Computed values

cubic MoO4Rb2 [#227] | r²SCAN | formation enthalpy: -2.2 eV per atom [expt.: MoO4Rb2 (C2/m): formation enthalpy -1493.7 kJ/mol]